Calculated properties

Compound, Space group, System, Method, Result
LuKS2, P63/mmc, -, r2SCAN+rVV10, ΔE_hull 0.0 meV atom⁻¹; E_coh 5.07 eV atom⁻¹; ρ 4.75 g/cm³
"SrHfO3/Sr0.5Ca0.5Zr0.25Ti0.75O3, strained to KTaO3 (001)", -, -, a dielectric-dependent hybrid + spin-orbit coupling, valence band lineup (SrHfO3 measured from Sr0.5Ca0.5Zr0.25Ti0.75O3) -0.462 eV; calculated E_g(SrHfO3) 6.31 eV; calculated E_g(Sr0.5Ca0.5Zr0.25Ti0.75O3) 3.84 eV
Zn3PI3, Pm, "uniaxial [100] strain of -3.6%, laterally clamped", r2SCAN, lowest Γ-point phonon frequency excluding acoustic modes (imaginary reported as negative) 37.56 cm⁻¹; average ε_∞ 5.500; polarization-averaged long-wavelength refractive index 2.345
Al2Fe3W, P4/mmm, -, r2SCAN, log-log slope of magnetic moment versus volume 1.68; K 151 GPa
Ni6Mo2P3, Pmmn, -, r2SCAN, first-neighbor distance r(Ni–P) 2.16 Å; first-neighbor distance r(Mo–P) 2.44 Å
Mo2LaCaO6, Pm, -, r2SCAN+U, electron effective mass m_n* (density of states) 5.9 m₀; N_c at room temperature 3.6e+20 cm^-3; energy of the next same-spin conduction band above the lowest conduction band 0.00 eV; hole effective mass m_p* 6.1 m₀; hole density-of-states effective mass 16 m₀; N_v at room temperature 1.6e+21 cm^-3
NbNi3Pd2, Cmmm, -, r2SCAN, elastic constant C11 293 GPa; elastic constant C12 167 GPa; elastic constant C13 175 GPa; elastic constant C22 298 GPa; elastic constant C23 172 GPa; elastic constant C33 271 GPa
Ca2CdI5Br, Cm, -, SevenNet-l3i5+D3(BJ) (machine-learned potential), cell volume per atom 37.0 Å3/atom
RhMnCsCl6, P312, -, HSE06, calculated E_g 3.25 eV
GaZn2Sr, R-3m, -, PBEsol, isotropic aggregate V_S 2.025 km/s; Θ_D (elastic) 239.8 K
MoO3, P6/mmm, -, r2SCAN, axial strain ε_a (%) at a volume strain of 1% 0.36; per cent change in c-axis length for a unit-cell volume change of 1 per cent 0.28
Au2CaO4, I41/a, "H at an interstitial site, atomic chemical potentials pinned by the products of host decomposition", r2SCAN with HSE06 band edges, energy of formation for net charge +1 with the electron chemical potential at the VBM -0.29 eV; energy of formation for net charge 0 with the electron chemical potential at the VBM 2.01 eV
Li2CuP4O12, P-1, -, r2SCAN+U, Curie–Weiss temperature -0.082 K
Sn2Zr4CN, P-3m1, -, r2SCAN, L* value 76; color coordinate a* -3; yellowness (b*) -2; chroma (C*_ab) 4
Al9Ni2Ca, I41/amd, -, r2SCAN, imaginary part of the dielectric constant due to interband transitions at 0.5 eV 122; imaginary part of the dielectric constant due to interband transitions at 0.75 eV 104; imaginary part of the dielectric constant due to interband transitions at 1 eV 66; imaginary part of the dielectric constant due to interband transitions at 1.25 eV 52; imaginary part of the dielectric constant due to interband transitions at 1.5 eV 43; imaginary part of the dielectric constant due to interband transitions at 2 eV 28
C15H14BrNO, C2, -, r2SCAN+rVV10, first-neighbor distance r(H–O) 1.03 Å; first-neighbor distance r(C–H) 1.08 Å; first-neighbor distance r(C–N) 1.28 Å; first-neighbor distance r(C–O) 1.33 Å; C–C nearest-neighbor distance 1.38 Å; first-neighbor distance r(C–Br) 1.90 Å
AuAgHfMg, F-43m, -, r2SCAN, imaginary part of the dielectric constant due to interband transitions at 0.5 eV 39; imaginary part of the dielectric constant due to interband transitions at 0.75 eV 48; imaginary part of the dielectric constant due to interband transitions at 1 eV 36; imaginary part of the dielectric constant due to interband transitions at 1.25 eV 29; imaginary part of the dielectric constant due to interband transitions at 1.5 eV 16; imaginary part of the dielectric constant due to interband transitions at 2 eV 9.1
β-Mo2NdRbO8, -, -, r2SCAN, bulk modulus B 32 GPa
Mg2In, P-1, -, r2SCAN, elastic constant C11 80.2 GPa; elastic constant C12 32.1 GPa; elastic constant C13 24.5 GPa; elastic constant C22 66.2 GPa; elastic constant C23 37.5 GPa; elastic constant C33 71.8 GPa
SbPO4, Cmcm, -, r2SCAN, electron effective mass along [001] 0.45 m₀; electron effective mass along a 1.4 m₀; conduction-band effective mass along b 5.5 m₀
Au2AgBa2, Immm, -, r2SCAN, Drude plasma energy ħΩ_p 3.62 eV; Fermi velocity v_F (rms) 5.36 ×10⁵ m/s; ρλ 21.5 ×10⁻¹⁶ Ω m²; smallest intraband plasma frequency 3.37 eV; maximum plasma frequency 3.94 eV; figure of merit ρλ along the optimal transport axis 18.1 ×10⁻¹⁶ Ω m²
Ni3Ti-type Pd3Zr, -, -, r2SCAN, Drude plasma energy ħΩ_p 2.94 eV; Fermi velocity v_F (rms) 5.21 ×10⁵ m/s; ρλ 33.8 ×10⁻¹⁶ Ω m²; smallest intraband plasma frequency 2.78 eV; maximum plasma frequency 3.24 eV; figure of merit ρλ along the optimal transport axis 24.7 ×10⁻¹⁶ Ω m²
SrCoNi2, R-3m, -, r2SCAN, L* value 76; color coordinate a* 0.00; yellowness (b*) 0.00; chroma (C*_ab) 1
Rh4ScY3, P4/mmm, -, r2SCAN, resistivity–mean free path product along the worst axis 16.8 ×10⁻¹⁶ Ω m²
Sn3Ni3Li4Sb2O16, Cm, -, r2SCAN+U, heat of formation -1.82 eV atom⁻¹
beta-CeKF4, -, -, r2SCAN+U, magnetic polarization J 0.13 T
Cs3PtH5, P4/mbm, electrons, r2SCAN + spin-orbit coupling, Seebeck coefficient α for a doping density of 1e+18/cm³ at room temperature -546 uV/K; Seebeck coefficient α for a doping density of 1e+19/cm³ at room temperature -349 uV/K; Seebeck coefficient α for a doping density of 1e+20/cm³ at room temperature -163 uV/K; Seebeck coefficient α for a doping density of 1e+21/cm³ at room temperature -45 uV/K
GaCu2BS4, I-4, 600 K, r2SCAN, lattice thermal conductivity κ_L of an individual 100 nm crystallite along the a axis 2.1 W m-1 K-1; b-axis κ_ph within one 100 nm crystallite 2.1 W m-1 K-1; intragrain lattice thermal conductivity along c for a grain size of 100 nm 2.0 W m-1 K-1
Pu2CeRb3Se6, C2/m, -, r2SCAN+rVV10, calculated E_g 0.32 eV
Ni5MoTi6, Immm, -, r2SCAN, Drude plasma energy ħΩ_p 2.58 eV; Fermi velocity v_F (rms) 1.78 ×10⁵ m/s; ρλ 14.5 ×10⁻¹⁶ Ω m²; smallest intraband plasma frequency 2.42 eV; maximum plasma frequency 2.70 eV; figure of merit ρλ along the optimal transport axis 13.3 ×10⁻¹⁶ Ω m²
Zn2KBO3Cl2, R32, -, r2SCAN, lowest Γ-point phonon frequency excluding acoustic modes (imaginary reported as negative) 42.81 cm⁻¹
V3Al, Pm-3n, +0.5% biaxial strain in the (001) plane, BEEF-vdW, density of states within about 0.2 eV of the Fermi energy 1.893 states/eV per atom; half-trace of the in-plane stress tensor (compression negative) -0.542 GPa